Ba₂TmCu₃O₆ (101) [P4/mmm, tetragonal], CuO termination above Ba, from the bulk band edges by r²SCAN (remark: 4f levels left out) -> surface ionisation energy 3.70 eV
AgHg2InTe4 [I-42m], (001) surface by r2SCAN+rVV10 -> surface ionisation energy 5.25 eV
AgBi3S5 [C2/m], (11-1) surface, ending in S over BiS, from the bulk band edges by HSE -> surface ionisation energy 5.22 eV
stannite copper magnesium tin sulfide (001), half a layer of Cu termination above 2 S, from the bulk band edges by r²SCAN -> surface ionisation energy 5.03 eV
CuGaTeS (010) [Cc, monoclinic], Ga termination above TeS, from the bulk band edges by r²SCAN -> surface ionisation energy 4.97 eV
Mg₂SeI₂ [R-3m, rhombohedral], ultrathin sheet, 1-layer slab by HSE12 -> surface ionisation energy 6.95 eV
Sr₂Mg₃ZnP₄ (401) [C2/m, monoclinic] by r²SCAN -> surface ionisation energy 3.90 eV
AgZnGaTe₃ (011) [C222, orthorhombic] by r2SCAN+rVV10 -> surface ionisation energy 5.36 eV
KAuSe (010) [Cmcm, orthorhombic], film 12.2 angstroms in thickness by HSE12s -> surface ionisation energy 4.99 eV
La5Gd3O12 [P1], (010) surface, ending in Gd over 2 O, from the bulk band edges by r²SCAN -> surface ionisation energy 4.40 eV
corundum-type indium oxide (0001) [R-3c, rhombohedral], In termination above 3 O, from the bulk band edges by HSE -> surface ionisation energy 7.34 eV [experiment: In2O3 (Ia-3): surface ionisation energy = 8.15 eV]
K4Fe2O5 [P21/c], (010) surface, ending in O over O and KFe, from the bulk band edges by r2SCAN+U -> surface ionisation energy 3.94 eV
thortveitite-type yttrium disilicate (110), 2 O termination above Y, from the bulk band edges by r²SCAN -> surface ionisation energy 7.04 eV
Hf₂TiO₆ (110) [P4₂/mnm, tetragonal] by r²SCAN -> surface ionisation energy 7.75 eV
AgAlTeSe [Cc], (11-1) surface, ending in Se over Al, from the bulk band edges by HSE -> surface ionisation energy 5.97 eV
PtP₂O₆ (010) [Pmna, orthorhombic], half a layer of Pt termination above 2 O, from the bulk band edges by r²SCAN -> surface ionisation energy 7.95 eV